DFT results

compound; space group; system; theory; (S²σ/τ)_max at T = 300 K [×10¹⁰ W/(m K² s)]; (S²σ/τ)_max at T = 600 K [×10¹⁰ W/(m K² s)]; (S²σ/τ)_max at T = 900 K [×10¹⁰ W/(m K² s)]
sodium trifluorozincate (NaZnF3); Pnma; electrons as charge carriers; HSE06 + spin-orbit coupling; 2.9; 8.3; 15
C12H6N4O2Zn; Pc; holes; r²SCAN + spin-orbit coupling; 5.4; 10; 13